* C20H15FN2O2 (P-1): r2SCAN+rVV10 energy above the convex hull 260 meV per atom, cohesive energy per atom 5.25 eV/atom, ρ_calc 1.49 g/cc
* strontium vanadium oxide (SrVO₃) (P2₁/m, No. 11): r2SCAN+U energy above the convex hull 24 meV per atom, ρ_calc 4.09 g/cc
* sodium aluminum fluoride (Na₂AlF₅) (Cmcm, No. 63): r2SCAN meta-GGA energy above the convex hull 39 meV per atom, cohesive energy per atom 4.71 eV/atom, ρ_calc 2.58 g/cc
* K3Mn2Br3Cl4 (Immm): r2SCAN+U+rVV10 energy above the convex hull 45 meV per atom, ρ_calc 2.94 g/cc